Task: estimate the r2SCAN result for FeB-type YbCu.
Answer: free-carrier plasma frequency 3.45 eV, RMS Fermi velocity 3.54 ×10⁵ m/s, figure of merit ρ0λ 15.4 ×10⁻¹⁶ Ω m², lowest free-carrier plasma energy 2.90 eV, maximum Drude plasma frequency 3.82 eV and resistivity × MFP along the best axis 12.3 ×10⁻¹⁶ Ω m²

Task: estimate the r2SCAN result for Zr4InSnC2 [P-6m2].
Answer: EFG Vzz (In) -26.3 ×10²¹ V/m², quadrupole asymmetry parameter for indium 0.00, abs(CQ) for In 490 MHz, highest-frequency In NQR line 81.7 MHz, EFG Vzz (Sn) -32.3 ×10²¹ V/m² and quadrupole asymmetry parameter for tin 0.00

In experiments on unstrained GaN (wurtzite, P63mc), the electronic permittivity is 5.2 (averaged over three Cartesian directions) and the refractive index is 2.29 (at 1240 nm).
Q: What does PBEsol give for GaN [R3m] (+1.6% biaxial (0001) strain at constant perpendicular cell length)?
A: The wavenumber of the lowest-lying optical phonon at the Brillouin zone centre (negative if imaginary) is 87.68 cm-1, the ε∞ (isotropic average) is 6.180 and the orientationally averaged refractive index in the long-wavelength limit is 2.486.

Q: What does LDA give for YCo2Zn [Pmma] (remark: doubtful: it includes the strain energy of another functional's geometry)?
A: The ΔEf is -0.19 eV/atom.

Q: What does r2SCAN and HSE06 give for BaRhSbO6 [P312]?
A: The frequency of the most intense IR-active phonon is 419 cm-1, the maximum IR mode intensity is 2931 km/mol, the sum of IR intensities is 6715 km/mol and the highest polar LO phonon frequency is 680 cm-1.

Task: estimate the HSE06 result for a (010)-oriented surface of La2ZnSi [P2_1/m] (slab thickness = 8.2 Å).
Answer: theoretical band-gap energy 0.00 eV

Task: estimate the HSE06 + spin-orbit coupling result for electrons in AuAlTe2 [Pccm].
Answer: thermopower at 900 K for a doping level of 1e+18 cm⁻³ -505 uV/K, thermopower at 900 K for a doping level of 1e+19 cm⁻³ -310 uV/K and thermopower at 900 K for a doping level of 1e+20 cm⁻³ -141 uV/K

Q: What does r2SCAN+U give for CoPaO4 [P4/nbm]?
A: The atomic volume is 11.8 A^3/atom.